Computed values

[PBE+D3(BJ)] trigonal BrCl₃Mg₂ [No. 156]: unit cell volume = 139.4 Å³, number of formula units Z = 1
[PBE+D3(BJ)] 2H-S₂Sn [No. 164]: unit cell volume (Z = 1) = 67.55 Å³, volume per atom = 22.52 Å³
[r2SCAN+SOC] orthorhombic ordered In₀.₅Ga₀.₅Sb [No. 31]: unit cell volume = 255.6 Å³, number of atoms in the cell = 8
[PET-OMat (a learned potential that was trained on PBE), at its own relaxed structure and not DFT's] monoclinic CO₃Rb₂ [No. 14]: unit cell volume (Z = 4) = 463.0 Å³
[LDA] trigonal ordered In₀.₅Al₀.₅P₀.₅As₀.₅ [No. 156]: unit cell volume = 93.80 Å³, number of atoms in the cell = 4
[r2SCAN] cubic BiMgNi₂ [No. 225]: unit cell volume (Z = 4) = 249.4 Å³
[r2SCAN] monoclinic O₁₀S₂Sr₆Zr₃ [No. 14]: unit cell volume = 709.4 Å³, number of atoms in the cell = 42
[r2SCAN+D3(BJ)] LaFBr2 [R3m]: unit cell volume (hexagonal axes) = 322.0 Å³, number of atoms in the cell = 12, volume per atom = 26.83 Å³
[PET-OMat-S (machine-learned potential)] tetragonal ordered Hf₀.₅Ti₀.₅Zr₂In₂ [No. 83]: unit cell volume (10 atoms) = 226.9 Å³
[AM05] cubic Fe₄HfTi [No. 216] (remark: doubtful): unit cell volume = 308.9 Å³, number of formula units Z = 4
[PBEsol] tetragonal Al₄Ga₃P₇ [No. 119]: unit cell volume = 569.0 Å³, number of formula units Z = 2, volume per atom = 20.32 Å³
[PBEsol] monoclinic Ag₇AuCu [No. 8]: unit cell volume = 290.6 Å³, number of formula units Z = 2, volume per atom = 16.15 Å³
[r2SCAN+rVV10] cubic ordered Mg₀.₅Zn₀.₅O [No. 216]: unit cell volume (64 atoms) = 750.1 Å³, volume per atom = 11.72 Å³
[r2SCAN+rVV10] triclinic Bi₂NiS₅ [No. 2]: unit cell volume = 746.6 Å³, number of formula units Z = 4
[HSE06] orthorhombic Na₂O₂ [No. 71]: unit cell volume (8 atoms) = 104.7 Å³
[r2SCAN] orthorhombic Mo₃Ta₃V₂ [No. 71]: unit cell volume = 254.1 Å³, number of atoms in the cell = 16, volume per atom = 15.88 Å³